compound & symmetry & method & result \\
\hline
Co1 Ga1 O6 Te1 & P4$_{2}$nm & r²SCAN+U & theoretical least direct gap slope with log volume -4.25 eV; hydrostatic bulk modulus 226 GPa \\
Mn1 S4 Sn1 & P2/m & r²SCAN+rVV10 & theoretical least direct gap slope with log volume 3.67 eV; log moment slope with log volume 0.24; hydrostatic bulk modulus 27.2 GPa \\
Mg4Te3S & Pmm2 & r²SCAN+rVV10 & theoretical least direct gap slope with log volume -0.78 eV; hydrostatic bulk modulus 42.5 GPa \\
InWO4 & Cmmm & r²SCAN+U & theoretical least direct gap slope with log volume -1.16 eV; log moment slope with log volume 0.17; hydrostatic bulk modulus 209 GPa \\